First-principles data

PbZrF8 in P-1 by r²SCAN+rVV10 -> net magnetization 0.0 μ_B/atom